AgFe$_{2}$O$_{4}$ [C2/m, monoclinic] by r2SCAN+U => conventional cell volume (28 atoms) 383.6 Å³, volume per atom 13.70 Å³
rock-salt ZrC [Fm-3m] by SCAN => unit cell volume (8 atoms) 103.7 Å³
γ-GaSe [R3m, rhombohedral] by r2SCAN+rVV10 => cell volume V (hexagonal axes, 12 atoms) 294.2 Å³
Y$_{2}$ZnIn [P4/mmm, tetragonal] by r2SCAN+rVV10+SOC => unit-cell volume (Z = 1) 96.69 Å³, volume per atom 24.17 Å³
BaPd$_{2}$Ga [R$\bar{3}$m, rhombohedral] by r2SCAN+rVV10 => unit cell volume (hexagonal axes) 278.0 Å³, number of formula units Z 3, volume per atom 23.17 Å³
Ti$_{3}$Ta$_{2}$Ru$_{4}$Cu [P4mm, tetragonal] by DFT-PBEsol => unit cell volume 145.8 Å³, number of atoms in the cell 10
B$_{4}$N$_{2}$AsP [P1, triclinic] by DFT-PBE => cell volume 82.93 Å³, number of atoms in the cell 8
NaCdCO3F [P-6m2] by PBEsol+D3(BJ) => unit cell volume (7 atoms) 89.99 Å³
MnCoNi$_{2}$Te$_{8}$ [C2/m, monoclinic] by BEEF-vdW (remark: not the ground state) => volume of the conventional unit cell (Z = 2) 600.9 Å³
Ru$_{4}$Rh$_{5}$ [I4/mmm, tetragonal] by DFT (r2SCAN) => volume of the conventional unit cell (Z = 2) 245.3 Å³, volume per atom 13.63 Å³
YAl$_{2}$BP$_{4}$ [Imm2, orthorhombic] by DFT (r2SCAN) => volume of the conventional unit cell 324.3 Å³, number of atoms in the cell 16
Cu<sub>2</sub>CeSi<sub>2</sub> [I4/mmm, no. 139] by DFT-PBE => volume of the conventional unit cell (10 atoms) 164.0 Å³
InAlPBi [P3m1, trigonal] by PBE+D3 => unit cell volume (Z = 1) 115.3 Å³, volume per atom 28.83 Å³
KInBr$_{3}$ [R3, rhombohedral] by r2SCAN+D3(BJ) => cell volume (hexagonal axes, Z = 6) 1065 Å³
CuBe$_{18}$BSe$_{16}$S$_{4}$ [P$\bar{4}$2m, tetragonal] by hybrid DFT (HSE06) => conventional cell volume 658.0 Å³, number of atoms in the cell 40, volume per atom 16.45 Å³
HfTiSi [F$\bar{4}$3m, cubic] by PET-OMat-S (machine-learned potential) => volume of the conventional unit cell (Z = 4) 248.4 Å³